With DFT-r2SCAN, we obtain for a (101) slab of Ru₂YGe₂ (I4/mmm, no. 139) (Ge-terminated, with Ru beneath) an E_vac − EF of 4.69 eV. Calculations on a (110) slab of RhIrTi₄ (P4/mmm, no. 123) (thickness t = 8.6 Å) with rev-vdW-DF2 yield an E_vac − EF of 4.27 eV. Calculations on a (111) slab of C54 titanium digermanide (Fddd, no. 70) with DFT-r2SCAN yield an E_vac − EF of 4.42 eV. With DFT-r2SCAN, we obtain for a (010) slab of TaTiO₄ (Cmmm, no. 65) an E_vac − EF of 4.05 eV. Calculations on a (130) slab of WIr₂O₆ (Pbcn, no. 60) with DFT-r2SCAN yield an E_vac − EF of 6.10 eV. Calculations on the (11-20) surface of Zr4W3Mo3Si2 (P-6m2) with DFT-r2SCAN yield an E_vac − EF of 3.72 eV. With DFT-r2SCAN, we obtain for a (101̄1) slab of Zr₄AlN₃ (P6₃/mmc, no. 194) (Zr-terminated, with N (out of ZrN), Al (out of AlZr), Zr, Zr, Zr, N, N, ZrN, AlZr, N and Zr beneath) an E_vac − EF of 2.99 eV. With DFT-r2SCAN, we obtain for a (010) slab of RuMoGe₄ (P2₁/m, no. 11) (thickness t = 3.5 Å) an E_vac − EF of 4.65 eV. Calculations on a (100) slab of Zr₂Y₃CaN₆ (C2/m, no. 12) (thickness t = 14.2 Å) with DFT-r2SCAN yield an E_vac − EF of 2.52 eV. With DFT-r2SCAN, we obtain for the (100) surface of TiCrAl6 (P4/mmm) (ending in TiAl3 over CrAl3) an E_vac − EF of 4.38 eV. With DFT-r2SCAN, we obtain for the (001) surface of CoNi2 (Immm) (ending in Ni over Co) an E_vac − EF of 4.50 eV. With DFT-r2SCAN, we obtain for a (221) slab of GaPtZr₄ (P4/mcc, no. 124) an E_vac − EF of 3.81 eV.